DFT results

r2SCAN predicts that B₄FeNb (P6/mmm, no. 191) has a resistivity × MFP, worst axis of 18.8 ×10⁻¹⁶ Ω m². r2SCAN gives B₄Ir₂La₂Rh₃ (Fmmm, no. 69) a resistivity × MFP, worst axis of 49.4 ×10⁻¹⁶ Ω m². r2SCAN+U+rVV10 predicts that AgBr₉Mn₂Rb₃ (P-3m1, no. 164) has a resistivity × MFP, worst axis of 97.5 ×10⁻¹⁶ Ω m² and a spin polarization of the current of 100 %. r2SCAN predicts that IrLaZr (P4/nmm, no. 129) has a resistivity × MFP, worst axis of 11.5 ×10⁻¹⁶ Ω m².